Within PBEsol, TaTiCN (space group Imm2) is found to have a density of states within about 0.2 eV of the Fermi level of 0.624 states/eV per atom, a mean Fermi velocity of 2.314 10⁵ m/s, a shear modulus (Hill average) of 164.1 GPa, a Young's modulus (Hill average) of 413.2 GPa, a Drude plasma energy (mean over directions) of 3.225 eV and a resistivity times mean free path, ρλ (mean over directions) of 13.14 10⁻¹⁶ Ω m².
Within vdW-DF2, Co4PtCu (space group P-6) is found to have a density of states within about 0.2 eV of the Fermi level of 0.948 states/eV per atom, a spin polarisation near the Fermi level of -69.18 %, a largest spin moment on one atom of 1.637 μB, a magnetocrystalline anisotropy (positive for an easy axis) of -0.026 meV/atom, a magnetocrystalline anisotropy per volume (positive for an easy axis) of -0.364 MJ/m³ and an orbital moment of the most magnetic element of 0.067 μB.
Within r²SCAN+SOC, Ta2NbWRu2 (space group Cmmm) (uniaxial strain ∥ [001]: +3%) is found to have a density of states within about 0.2 eV of the Fermi level of 0.613 states/eV per atom.
LaTeSe2O (space group P4/nmm) was studied in LDA+U, where its density of states within about 0.2 eV of the Fermi level equals 0.151 states/eV per atom.
Y2HfN3 (space group P-3m1) was studied in HSE06, where its density of states within about 0.2 eV of the Fermi level equals 0.158 states/eV per atom.
Zr6C2O (space group P-31m) was studied in optB88-vdW, where its density of states within about 0.2 eV of the Fermi level equals 0.950 states/eV per atom.
Within LAK, CdNbPt2 (space group P4/mmm) is found to have a density of states within about 0.2 eV of the Fermi level of 0.410 states/eV per atom.
MnCo2Al3 (space group P4/mmm) was studied in AM05, where its density of states within about 0.2 eV of the Fermi level equals 0.512 states/eV per atom, its spin polarisation near the Fermi level equals -18.79 % and its largest spin moment on one atom equals 1.938 μB.
A (110)-oriented surface of Hf3Ru2Ni (space group P4/mmm) (slab thickness = 9.0 Å) was studied in HSE06, where its density of states within about 0.2 eV of the Fermi level equals 0.614 states/eV per atom.
Within PBEsol+SOC, Ti2FeAuCo2Al2 (space group P-4m2) (remark: not the ground state) is found to have a density of states within about 0.2 eV of the Fermi level of 0.601 states/eV per atom, a largest spin moment on one atom of 1.020 μB and a largest orbital moment on one atom, in size of 0.025 μB.
Zr2VRh (space group P4/mmm) was studied in HSE06, where its density of states within about 0.2 eV of the Fermi level equals 0.816 states/eV per atom, its mean Fermi velocity equals 3.967 10⁵ m/s, its elastic constant C11 equals 161.9 GPa, its elastic constant C12 equals 210.6 GPa, its elastic constant C13 equals 104.8 GPa and its elastic constant C33 equals 233.6 GPa.
Within PBEsol, TaCo5 (space group C2/m) is found to have a density of states within about 0.2 eV of the Fermi level of 1.148 states/eV per atom, a spin polarisation near the Fermi level of -46.38 %, a shear modulus (Hill average) of 105.0 GPa, a Young's modulus (Hill average) of 274.9 GPa, a largest spin moment on one atom of 1.319 μB and a Poisson's ratio (Hill average) of 0.309.
Nb2Co2Al (space group Immm) was studied in vdW-DF3-opt1, where its density of states within about 0.2 eV of the Fermi level equals 1.023 states/eV per atom.
Within HSE06, CaMgPt4 (space group F-43m) (with the lattice vectors of CaMgNi4) is found to have a density of states within about 0.2 eV of the Fermi level of 0.472 states/eV per atom.
Within PBEsol, a (0001)-oriented surface of TaCo3 (space group P63/mmc) (slab thickness = 8.2 Å) is found to have a density of states within about 0.2 eV of the Fermi level of 0.893 states/eV per atom, a spin polarisation near the Fermi level of -71.15 % and a largest spin moment on one atom of 1.070 μB.
Sn2CdHgSe4 (space group P2/m) (with the lattice vectors of Sn2CdHgS4) was studied in N12, where its density of states within about 0.2 eV of the Fermi level equals 0.195 states/eV per atom.